Computed values

compound, space group, method, result
SrNaN, I4mm, PET-OMAD-S+D3(BJ) (machine-learned potential), unit cell volume 96.72 Å³; number of formula units Z 2
BiSb3Se4Te2, "Pm, No. 6", PET-OMAD-S+D3(BJ) (machine-learned potential), unit cell volume 267.8 Å³; number of atoms in the cell 10; volume per atom 26.78 Å³